First-principles data

DFT (r2SCAN) gives a (100) slab of tetragonal B$_2$NP in P$\bar{4}$m2, tetragonal (thickness t = 7.2 Å) a surface energy of 1.37 J/m².

vdW-DF-cx gives a (110) slab of monoclinic Sr$_3$Cu$_2$Sn$_4$ in C2/m, monoclinic (thickness t = 8.5 Å) (remark: doubtful: it includes the strain energy of another functional's geometry) a surface energy of 0.94 J/m².

DFT (r2SCAN) predicts that the (110) surface of TiNbAl2 in Cmmm has a surface energy of 1.92 J/m².

DFT (r2SCAN) predicts that a (10$\bar{1}$2) slab of hexagonal Hf$_2$BSb in P6$_3$/mmc, hexagonal has a surface energy of 1.73 J/m².

DFT (PBEsol) gives a (001) slab of tetragonal TlCu$_4$Se$_3$ in P4/mmm, tetragonal (differently terminated) a surface energy of 0.34 J/m².

DFT (r2SCAN) gives the (11-21) TmFe3Si2 surface in P6/mmm a surface energy of 2.03 J/m².

DFT (r2SCAN) gives a (010) slab of orthorhombic IrSn$_4$ in Ccce, orthorhombic (thickness t = 11.5 Å) a surface energy of 0.67 J/m².

WC predicts that a (010) slab of orthorhombic Rh$_5$Si$_3$ in Pbam, orthorhombic (thickness t = 5.1 Å) (remark: doubtful: it includes the strain energy of another functional's geometry) has a surface energy of 2.22 J/m².

MACE-MPA-0 (machine-learned potential) predicts that the (001) surface of Mg5Ga2 in C2/c (9.1 Å film) has a surface energy of 0.67 J/m².

DFT (PBEsol) gives a (10$\bar{1}$0) slab of hexagonal CoMoAs$_2$ in P6$_3$/mmc, hexagonal (thickness t = 11.8 Å) a surface energy of 1.82 J/m².

DFT (PBEsol) predicts that a (100) slab of tetragonal Pd$_2$Au$_2$Bi in P4/mbm, tetragonal (thickness t = 3.6 Å) has a surface energy of 1.28 J/m².

DFT (r2SCAN) gives a (101) slab of orthorhombic MgCo$_2$O$_4$ (magnesium cobaltite) in Pnma, orthorhombic (without spin polarization) a surface energy of 2.62 J/m².

DFT (r2SCAN) gives a (001) slab of tetragonal K$_4$UO$_2$(PO$_4$)$_2$ in P4$_2$/nmc, tetragonal a surface energy of 0.42 J/m².

r2SCAN+D4 predicts that a (0001) slab of rhombohedral Ge$_3$Te$_4$ in R$\bar{3}$m, rhombohedral has a surface energy of 0.15 J/m².

DFT (r2SCAN) gives a (101) slab of orthorhombic SmCrS$_3$ in Pnma, orthorhombic (S-terminated, with Sm beneath) a surface energy of 0.71 J/m².

DFT (r2SCAN) predicts that the (001) surface of Ba10CuB5N12 in P4/mmm (remark: may be polar) has a surface energy of 0.64 J/m².